Calculated properties

formula & symmetry & case & theory & paramagnet's gap by DMFT [eV] & mass enhancement by DMFT & electronic heat capacity coefficient γ by DMFT, per formula unit [mJ/(mol K²)] & paramagnet's largest lasting local moment along one axis by DMFT [μB] & largest instantaneous local moment along one axis by DMFT [μB] \\
\hline
Hf2Ni9Ge & P4/mmm & double counting: fixed, bands: pbesol, kelvin: 600 & PBEsol+DMFT at 600 K with a fixed double counting, paramagnetic & 0.0 & 1.27 & 5.1 & 0.04 & 1.01 \\